PBEsol gives CoZn6Pd (P4/mmm, tetragonal) (at a pressure of 15 GPa) a density of states N(E) averaged over approximately EF ± 0.2 eV of 0.461 states/eV per atom. HSE06 predicts that Cs2PbZn2S4 (C2/m, monoclinic) has a theoretical minimum vertical gap between the valence and conduction bands of 2.60 eV, a theoretical energy gap including spin-orbit interaction of 2.11 eV and a theoretical lowest direct energy gap with spin–orbit effects of 2.39 eV.